{"formula": "CrAu4", "sg": "I4/m", "case": "(101) surface, ending in Au over Au and Cr", "xc": "r2SCAN", "surface energy σ [J/m^2]": 1.30}